compound; space group; theory; unit cell volume [Å³]; number of atoms in the cell
KCa2In; Fm-3m; r2SCAN; 535.2; 16